DFT results

wurtzite ZnS [P6<sub>3</sub>mc, No. 186] | PBE+D3(BJ) | unit cell volume (4 atoms): 78.25 Å³ | volume per atom: 19.56 Å³
VWNi<sub>2</sub> [P2<sub>1</sub>/m, No. 11] | r²SCAN | unit cell volume (48 atoms): 599.0 Å³
VRhAs [Pnma, No. 62] | GGA-PBEsol | unit cell volume: 168.0 Å³ | number of atoms in the cell: 12
trigonal Co<sub>3</sub>B<sub>7</sub>O<sub>13</sub>Cl boracite | r2SCAN+U | unit cell volume (hexagonal axes, 144 atoms): 1331 Å³ | volume per atom: 9.240 Å³
V2SnMoO8 [Immm] | GGA-PBEsol | unit cell volume: 258.0 Å³ | number of atoms in the cell: 24 | volume per atom: 10.75 Å³
LiFe<sub>2</sub>Mo<sub>3</sub>N<sub>6</sub> [Cmcm, No. 63] | GGA-PBEsol | unit cell volume: 443.0 Å³ | number of formula units Z: 4
Zr<sub>2</sub>GeSiO<sub>8</sub> [I-4, No. 82] | SevenNet-0 (machine-learned potential) | unit cell volume: 251.9 Å³ | number of formula units Z: 2 | volume per atom: 10.49 Å³
rock-salt VN [Fm-3m, No. 225] | SevenNet-0 (machine-learned potential) | unit cell volume (Z = 4): 70.25 Å³